Computed values

According to r2SCAN+rVV10, monoclinic P3 Rb5 Sn1 (space group P2_1/c, monoclinic) has a density of 3.58 g/cm^3, a decomposition energy (negative if stable) of 2 meV atom⁻¹ and an atomisation energy per atom of 2.51 eV atom⁻¹. According to DFT (PBEsol), cubic Si1 Ti3 (space group Pm-3n, cubic) has a density of 4.728 g/cm^3, a mean distance to the closest neighbouring atom of 2.543 Å, a lattice parameter a of 4.941 Å and a mean Ti-site bond distance (CN = 14) of 2.871 Å. At the r2SCAN+rVV10 level, monoclinic O6 Sn1 Te2 (space group P2_1/c, monoclinic) shows a density of 5.52 g/cm^3, a decomposition energy (negative if stable) of 34 meV atom⁻¹ and an atomisation energy per atom of 4.19 eV atom⁻¹. At the r2SCAN+rVV10 level, amorphous Zn80Sn20 oxide (remark: a learned potential made the glass) shows a density of 5.87 g/cm^3. According to r2SCAN+rVV10, monoclinic Fe1 Hf1 S5 Zr1 (space group P2/c, monoclinic) has a density of 4.66 g/cm^3, a decomposition energy (negative if stable) of 10 meV atom⁻¹, an atomisation energy per atom of 5.60 eV atom⁻¹ and a N(EF) of 0.11 per eV per atom. At the r2SCAN meta-GGA level, non-crystalline Fe65Zr8Ga6P21 (at.%) (remark: a learned potential made the glass) shows a density of 6.99 g/cm^3. At the r2SCAN meta-GGA level, orthorhombic Bi2 O5 Ti1 (space group Pnma, orthorhombic) shows a density of 7.41 g/cm^3, a decomposition energy (negative if stable) of 37 meV atom⁻¹ and an atomisation energy per atom of 4.98 eV atom⁻¹. According to r2SCAN+rVV10, 3R-WSe2 has a density of 9.13 g/cm^3, a decomposition energy (negative if stable) of -612 meV atom⁻¹ and an atomisation energy per atom of 5.21 eV atom⁻¹. Experimentally, WSe2 (P63/mmc) has a density of 9.2 g/cm³ and a cohesive energy of 5.13 eV per atom (heats of formation). At the B3LYP level, cubic C3 O1 Si28 (space group I-43m, cubic) (no spin) shows a density of 2.43 g/cm^3. At the r2SCAN+rVV10 level, monoclinic Ga3 Se4 (space group P2/c, monoclinic) shows a density of 4.90 g/cm^3, a decomposition energy (negative if stable) of 27 meV atom⁻¹ and an atomisation energy per atom of 3.51 eV atom⁻¹. According to r2SCAN+rVV10, triclinic Br1 Cl3 Co4 Se4 (space group P1, triclinic) has a density of 5.274 g/cm^3, a mean distance to the closest neighbouring atom of 2.336 Å, a lattice parameter a of 6.582 Å, a b of 6.726 Å, a lattice constant c of 6.794 Å and an average bond length from Br to its 3 closest atoms of 2.467 Å. At the r2SCAN meta-GGA level, orthorhombic Co1 Mo1 P1 (space group Pnma, orthorhombic) shows a density of 8.61 g/cm^3, a decomposition energy (negative if stable) of -84 meV atom⁻¹, an atomisation energy per atom of 5.14 eV atom⁻¹ and a N(EF) of 0.36 per eV per atom.